Simulation summary

Calculations on MnRb3S8Sc3 [#166] with r2SCAN+rVV10 shifted to the HSE06 gap yield an ordinary index n_o at 589 nm (E ⊥ c) of 2.74 and a c-axis refractive index at 589 nm of 2.47.
Calculations on Li3PuSc2Se6 [#12] with r2SCAN shifted to the HSE06 gap yield a principal refractive index at 589 nm (axis nearly normal to the ab plane) of 2.54, a refractive index at 589 nm in a direction 13° from the a axis of 2.86 and a refractive index for 589 nm light polarised at an angle of 13° to the b-axis of 2.87.
With r2SCAN shifted to the HSE06 gap, we obtain for Bi2CaF8 [#12] a principal refractive index at 589 nm (axis nearly normal to the ab plane) of 1.74, a refractive index at 589 nm in a direction 7° from the a axis of 1.77 and a refractive index n_b at 589 nm of 1.78.
Calculations on RbRhSe2 [R-3m] with r2SCAN shifted to the HSE06 gap yield an ordinary index n_o at 589 nm (E ⊥ c) of 4.65 and a c-axis refractive index at 589 nm of 3.08.
Calculations on ilmenite CoO3Ti with r2SCAN+U shifted to the HSE06 gap yield an ordinary index n_o at 589 nm (E ⊥ c) of 2.42 and a c-axis refractive index at 589 nm of 2.27.
Calculations on BrTl [#63] with r2SCAN+rVV10 shifted to the HSE06 gap yield an index of refraction for a-polarized light (589 nm) of 2.42, a refractive index n_b at 589 nm of 2.51 and a c-axis refractive index at 589 nm of 2.58. In experiments on BrTl (Pm-3m), the refractive index is 2.35 (at 5000 nm). In experiments on BrTl (cubic, Pm-3m), the refractive index is 2.418 (at 589 nm).
Calculations on CrH2Li2O10P2V [#2] with r2SCAN+U shifted to the HSE06 gap yield a refractive index for 589 nm light polarised at an angle of 25° to the b-axis of 1.75, a c-axis refractive index at 589 nm of 1.77 and a refractive index at 589 nm in a direction 38° from the a axis of 1.77.
Calculations on C21H16O2S [#1] with r2SCAN+rVV10 shifted to the HSE06 gap yield a refractive index for 589 nm light polarised at an angle of 39° to the b-axis of 1.71, a n at 589 nm along the indicatrix axis 40° from the crystallographic c axis of 1.92 and a refractive index at 589 nm in a direction 46° from the a axis of 1.97.
Calculations on AgKO8Re2 [#12] with r2SCAN shifted to the HSE06 gap yield a principal refractive index at 589 nm (axis nearly normal to the ab plane) of 1.90, a refractive index n_b at 589 nm of 1.99 and a refractive index at 589 nm in a direction 4° from the a axis of 2.00.
With r2SCAN+rVV10 shifted to the HSE06 gap, we obtain for Cl7Cs3Sn2 [#139] an ordinary index n_o at 589 nm (E ⊥ c) of 2.25 and a c-axis refractive index at 589 nm of 2.06.
Calculations on AgBr6NaPu [#163] with r2SCAN+rVV10 shifted to the HSE06 gap yield an ordinary index n_o at 589 nm (E ⊥ c) of 2.58 and a c-axis refractive index at 589 nm of 2.27.
With r2SCAN+rVV10 shifted to the HSE06 gap, we obtain for AlRb3Sb2 [#72] an index of refraction for a-polarized light (589 nm) of 3.34, a refractive index n_b at 589 nm of 2.73 and a c-axis refractive index at 589 nm of 3.21.
Calculations on Fr4O8P2Pd [#2] with r2SCAN shifted to the HSE06 gap yield a refractive index at 589 nm in a direction 45° from the a axis of 1.66, a n at 589 nm along the indicatrix axis 36° from the crystallographic c axis of 1.67 and a refractive index for 589 nm light polarised at an angle of 51° to the b-axis of 1.79.
With r2SCAN+rVV10 shifted to the HSE06 gap, we obtain for OSe2Tl6 [#12] a refractive index n_b at 589 nm of 3.90, a refractive index at 589 nm in a direction 31° from the a axis of 4.32 and a n at 589 nm along the indicatrix axis 42° from the crystallographic c axis of 4.86.
Calculations on C7H10N2 [P21/c] with r2SCAN+rVV10 shifted to the HSE06 gap yield a refractive index n_b at 589 nm of 1.74, a n at 589 nm along the indicatrix axis 24° from the crystallographic c axis of 1.74 and a refractive index at 589 nm in a direction 23° from the a axis of 1.96.
Calculations on AsO3Y [#160] with r2SCAN shifted to the HSE06 gap yield an ordinary index n_o at 589 nm (E ⊥ c) of 1.86 and a c-axis refractive index at 589 nm of 1.79.
Calculations on AsBiMg2Na2 [#99] with r2SCAN+rVV10 shifted to the HSE06 gap yield an ordinary index n_o at 589 nm (E ⊥ c) of 3.63 and a c-axis refractive index at 589 nm of 3.34.
With r2SCAN+rVV10 shifted to the HSE06 gap, we obtain for YInSe3 [P3m1] an ordinary index n_o at 589 nm (E ⊥ c) of 2.82 and a c-axis refractive index at 589 nm of 2.97.
Calculations on Ca3Fe2Mo2O12 [#1] with r2SCAN+U shifted to the HSE06 gap yield a n at 589 nm along the indicatrix axis 52° from the crystallographic c axis of 2.46, a n at 589 nm along the indicatrix axis 39° from the crystallographic c axis of 2.49 and a refractive index for 589 nm light polarised at an angle of 38° to the b-axis of 2.57.
Calculations on Mg2Se3O8 [C2/c] with r2SCAN shifted to the HSE06 gap yield a refractive index at 589 nm in a direction 48° from the a axis of 1.76, a refractive index n_b at 589 nm of 1.79 and a n at 589 nm along the indicatrix axis 37° from the crystallographic c axis of 1.96.
Calculations on Rb2Zn3S4 [Ibam] with r2SCAN shifted to the HSE06 gap yield an index of refraction for a-polarized light (589 nm) of 2.19, a refractive index n_b at 589 nm of 2.18 and a c-axis refractive index at 589 nm of 2.12.
With r2SCAN+rVV10 shifted to the HSE06 gap, we obtain for Al2BaSe4 [#66] an index of refraction for a-polarized light (589 nm) of 2.35, a refractive index n_b at 589 nm of 2.27 and a c-axis refractive index at 589 nm of 2.28.
Calculations on Ba5Nb2O11 [#15] with r2SCAN shifted to the HSE06 gap yield a n at 589 nm along the indicatrix axis 3° from the crystallographic c axis of 2.03, a refractive index n_b at 589 nm of 2.03 and a refractive index at 589 nm nearly normal to the bc plane of 2.04.
Calculations on CaMnO12P3Ti [#9] with r2SCAN+U shifted to the HSE06 gap yield a refractive index at 589 nm in a direction 5° from the a axis of 1.82, a refractive index n_b at 589 nm of 1.86 and a principal refractive index at 589 nm (axis nearly normal to the ab plane) of 1.87.